DFT results

## orthorhombic ZrTiN [Pmmn]
DFT-r2SCAN results
unit cell volume: 86.73 Å³
number of formula units Z: 2